Computed values

1. L12 Pt3V: v2-sregTM magnetic moment 1.29 μB/formula unit